Calculations on tetragonal BaWS4 (I-4, no. 82) with DD-r²SCANH with spin-orbit coupling yield a calculated energy band gap of 2.8 eV.

With LDA, we obtain for monoclinic CaTiCd4Sb4 (P2/m, no. 10) (uniaxially strained by +2.4% along [010]) an average DOS within approximately ±0.2 eV of the Fermi level of 0.529 states/eV per atom, a spin polarisation in the vicinity of the Fermi level of 57.54 % and a maximum spin magnetic moment on a single atom of 0.993 μ_B.

With optB86b-vdW, we obtain for monoclinic Tm(OH)2Cl (P21/m, no. 11) a D_calc of 5.79 g cm⁻³ and a formation energy ΔE_cp relative to the most competing phases of -40 meV per atom.

With r²SCAN+D4, we obtain for orthorhombic AlI2Br (Cmc21, no. 36) a D_calc of 3.70 g cm⁻³ and a formation energy ΔE_cp relative to the most competing phases of 35 meV per atom.

Calculations on rhombohedral Mo2Al3B10 (R-3m, no. 166) with r2SCAN yield a formation energy from the elements of -0.2 eV per atom.

Calculations on tetragonal As2OTe2 (P4/nmm, no. 129) (external pressure of 6 GPa) with LDA (VWN) yield a calculated energy band gap of 0.0 eV.

Calculations on trigonal NaPbLaF6 (P3, no. 143) with r²SCAN with spin-orbit coupling yield a bandgap computed using r2SCAN with SOC of 5.02 eV.

Calculations on cubic diamond (carbon) (biaxially strained by +3% in the (110) plane) with AIREBO (force field) yield a minimum optical phonon frequency ω_min at the Γ point (imaginary modes negative) of 1433 cm⁻¹.